Computed values

[r²SCAN+U] CuLiMn2O6 (Cm): Curie Weiss temperature = -34 K
[r²SCAN+rVV10 with HSE06 band edges] GeS3Si (P21/c), sulfur antisite on the silicon site, defect formation energy minimized over growth conditions: formation energy with Fermi level at valence band top (charge +2) = 2.68 eV, formation energy with Fermi level at valence band top (charge +1) = 3.05 eV, formation energy with Fermi level at valence band top (charge 0) = 3.68 eV, formation energy with Fermi level at valence band top (charge -1) = 4.43 eV, formation energy with Fermi level at valence band top (charge -2) = 6.02 eV, formation energy with Fermi level at valence band top (charge -3) = 8.38 eV
[r²SCAN] Bi2ClGdO4 (P4/mmm), temperature: 300 K: lattice thermal conductivity = 6.1 W/(m K), isotopically pure lattice thermal conductivity = 6.1 W/(m K), lattice thermal conductivity in 100 nm grains = 4.7 W/(m K), lattice thermal diffusivity = 2.9 mm²/s, isochoric heat capacity = 2.09 MJ/(m³ K), heat capacity weighted anharmonic linewidth percent of frequency = 2.9
[r²SCAN] Np2CmO6 (P-3m1): nearest neighbours (Np–O) = 2.15 Å, nearest neighbours (Cm–O) = 2.42 Å
[r²SCAN] cubic boron arsenide (F-43m), hydrogen interstitial adjacent to a boron vacancy defect (remark: at or just beyond a band edge in HSE06): transition level above valence band (+1/0) = -0.09 eV
[HSE] a-O0.6667Hf0.1667Si0.1667, sulfur replacing hafnium, average over sites (remark: this method missed its lab check; a learned potential made the glass; often inside a band): vertical level above valence band (charge +1 to +2) = -0.43 eV, vertical level below conduction band (charge +1 to +2) = 6.36 eV
[r²SCAN] Ir3LiO8 (P21/c): magnetic moment = 0.0 μB per atom
[r²SCAN+rVV10] C20H14N2 (P-1): mean Bader charge (C) = 0.06 e, mean Bader charge (N) = -1.30 e
[r²SCAN with HSE06 band edges] Sr2NdTaO6 (P21/c), Sr on Nd's site: unpaired electrons outside 4f shells (charge +1) = 0.00, unpaired electrons outside 4f shells (charge 0) = 1, unpaired electrons outside 4f shells (charge -1) = 0.00
[r²SCAN] EuO4Te (P2): states at the Fermi level = 0.72 per eV per atom
[r²SCAN] Al7Ba2Sn (P-4m2): shear modulus = 36.5 GPa, Young's modulus = 88.9 GPa, Poisson ratio = 0.22, density = 3.93 g/cm³, hydrostatic bulk modulus = 52.4 GPa, universal anisotropy index = 0.54
[r²SCAN+rVV10] GaI2K (Cm): field gradient Vzz (K) = 0.30 ×10²¹ V/m², field gradient's asymmetry (K) = 0.64, quadrupole coupling size (K) = 0.444 MHz, highest NQR line (K) = 0.237 MHz, field gradient Vzz (Ga) = -1.63 ×10²¹ V/m², field gradient's asymmetry (Ga) = 0.79